First-principles data

orthorhombic Ti4Ni2As3 (Amm2)
functional: r²SCAN
ε′(633 nm): 2.4
imaginary part of the dielectric function at 633 nm: 19

orthorhombic La3Ni2Sn3 (Cmcm)
functional: r²SCAN
ε′(633 nm): 5.2
imaginary part of the dielectric function at 633 nm: 18

tetragonal Ag5Zn3 (P4/mmm)
functional: r²SCAN
ε′(633 nm): -17
imaginary part of the dielectric function at 633 nm: 2.6

orthorhombic CaPd2Zn10 (Fmmm)
functional: r²SCAN
ε′(633 nm): -19
imaginary part of the dielectric function at 633 nm: 13

orthorhombic CaSc3S4 (Cmmm)
functional: r²SCAN
ε′(633 nm): -2.9
imaginary part of the dielectric function at 633 nm: 1.7

CaCu2Ga (P63/mmc)
functional: r²SCAN
ε′(633 nm): -6.9
imaginary part of the dielectric function at 633 nm: 4.7

Sc6Sn2O (Fm-3m)
functional: r²SCAN
ε′(633 nm): 5.6
imaginary part of the dielectric function at 633 nm: 11

orthorhombic Ba2GaN (Pnma)
functional: r2SCAN+rVV10
ε′(633 nm): 4.4
imaginary part of the dielectric function at 633 nm: 6.3

cubic Ti2MoCo (Fm-3m)
functional: r²SCAN
ε′(633 nm): 7.3
imaginary part of the dielectric function at 633 nm: 28

tetragonal TiTa2Ru5B2 (P4/mbm)
functional: r²SCAN
ε′(633 nm): 29
imaginary part of the dielectric function at 633 nm: 28

rhombohedral In2Ta2NbSe6 (R32)
functional: r²SCAN
ε′(633 nm): 9.8
imaginary part of the dielectric function at 633 nm: 6.2

monoclinic Mg4Al3 (C2/m)
functional: r²SCAN
ε′(633 nm): -39
imaginary part of the dielectric function at 633 nm: 25

rhombohedral LaPdPtAl (R3m)
functional: r²SCAN
ε′(633 nm): -5.7
imaginary part of the dielectric function at 633 nm: 13

Al (P-62m)
functional: r²SCAN
ε′(633 nm): -60
imaginary part of the dielectric function at 633 nm: 17

tetragonal Ac2MgGa7 (P-4m2)
functional: r²SCAN
ε′(633 nm): -2.8
imaginary part of the dielectric function at 633 nm: 28

tetragonal Zr4RhZn (P4/mmm)
functional: r²SCAN
ε′(633 nm): 2.2
imaginary part of the dielectric function at 633 nm: 31